Computed values

| crystal | symmetry | theory | volume of the conventional unit cell (15 atoms) [Å³] |
|---|---|---|---|
| Pb₃Zr₂TiO₉ | P3m1 | r2SCAN meta-GGA | 208.8 |